{"formula": "Cu₂Ir₂MoW₃", "sg": "Pm", "xc": "GGA-PBEsol", "unit cell volume [Å³]": 113.6, "number of atoms in the cell": 8}
{"formula": "Ba₄ClSbTe₂", "sg": "I4/mmm", "xc": "vdW-DF-cx", "unit cell volume (Z = 2) [Å³]": 652.9}
{"formula": "HfZr2Ru4Ge2Si2", "sg": "Immm", "xc": "r²SCAN", "unit cell volume (Z = 2) [Å³]": 350.5, "volume per atom [Å³]": 15.93}
{"formula": "strontium carbide-II", "xc": "GGA-PBEsol", "unit cell volume (12 atoms) [Å³]": 223.5, "volume per atom [Å³]": 18.63}
{"formula": "Heusler Co₂GaV", "xc": "vdW-DF-cx", "unit cell volume (Z = 4) [Å³]": 184.8}
{"formula": "CoCuMg₂Zn₂", "sg": "C2/m", "xc": "r²SCAN+rVV10", "unit cell volume (Z = 2) [Å³]": 171.0}
{"formula": "HfO₈Ti₃", "sg": "P4̄m2", "xc": "vdW-DF-cx", "unit cell volume [Å³]": 121.0, "number of formula units Z": 1}
{"formula": "Cu₂I₆Te", "sg": "R3̄", "xc": "HSE06+D3(BJ)", "unit cell volume (hexagonal axes) [Å³]": 885.7, "number of formula units Z": 3}
{"formula": "CNNb₂", "sg": "P4/mmm", "xc": "GGA-PBE", "unit cell volume [Å³]": 44.06, "number of atoms in the cell": 4, "volume per atom [Å³]": 11.02}
{"formula": "GeSi", "sg": "P4₁22", "xc": "DFT-LDA", "unit cell volume [Å³]": 167.5, "number of formula units Z": 4}
{"formula": "S-Al₂CuMg", "xc": "GGA-PBE", "unit cell volume [Å³]": 266.7, "number of formula units Z": 4}
{"formula": "FGeSr", "sg": "R3̄m", "xc": "GGA-PBEsol", "unit cell volume (hexagonal axes, 18 atoms) [Å³]": 369.2, "volume per atom [Å³]": 20.51}